{"compound": "Ag3In2Sc", "space_group": "P-62m, No. 189", "method": "r²SCAN", "density ρ [g/cm³]": 8.32, "energy relative to competing phases [meV per atom]": 148, "cohesive energy (E_coh) [eV/atom]": 3.01, "DOS at the Fermi level [per eV per atom]": 0.50}
{"compound": "amorphous La85Ta9Hf6 oxide", "method": "r2SCAN+rVV10", "remark": "a learned potential made the glass", "density ρ [g/cm³]": 6.55}
{"compound": "La3SSb2", "space_group": "P-3m1, No. 164", "method": "r²SCAN", "density ρ [g/cm³]": 6.01, "energy relative to competing phases [meV per atom]": 32, "cohesive energy (E_coh) [eV/atom]": 5.11, "DOS at the Fermi level [per eV per atom]": 0.36}
{"compound": "As5BIn4", "space_group": "R3m, No. 160", "method": "r²SCAN", "density ρ [g/cm³]": 5.465, "average nearest-neighbor distance ⟨dNN⟩ [Å]": 2.476, "unit cell dimension a [Å]": 4.161, "lattice constant c [Å]": 51.34, "⟨dNN⟩ (In site, 4-fold coordination) [Å]": 2.604}